Simulation summary

WS<sub>2</sub>(0001) [P6<sub>3</sub>/mmc]/Si<sub>3</sub>Ge(112) [P-4m2] [diamond structure (110)] junction by r2SCAN+rVV10 with HSE06 band edges → valence band offset ΔE<sub>v</sub> (positive if lower in Si<sub>3</sub>Ge) -0.13 eV, conduction band offset ΔE<sub>c</sub> (positive if lower in Si<sub>3</sub>Ge) 0.55 eV
ScNbO<sub>4</sub>(110) [P2/c]/Si<sub>2</sub>N<sub>2</sub>O(110) [Cmc2<sub>1</sub>] junction, lattice match 2 by r2SCAN+rVV10 with HSE06 band edges → valence band offset ΔE<sub>v</sub> (positive if lower in Si<sub>2</sub>N<sub>2</sub>O) -1.41 eV, conduction band offset ΔE<sub>c</sub> (positive if lower in Si<sub>2</sub>N<sub>2</sub>O) -2.92 eV
ZnGa<sub>2</sub>O<sub>4</sub>(110) [Fd-3m]/NbFeSb(110) [F-43m] junction by r2SCAN+rVV10 with HSE06 band edges → valence band offset ΔE<sub>v</sub> (positive if lower in NbFeSb) -3.12 eV, conduction band offset ΔE<sub>c</sub> (positive if lower in NbFeSb) 0.04 eV
SnO<sub>2</sub>(101) [P4<sub>2</sub>/mnm]/WS<sub>2</sub>(0001) [P6<sub>3</sub>/mmc] junction by r2SCAN+rVV10 with HSE06 band edges → valence band offset ΔE<sub>v</sub> (positive if lower in WS<sub>2</sub>) -2.73 eV, conduction band offset ΔE<sub>c</sub> (positive if lower in WS<sub>2</sub>) -1.38 eV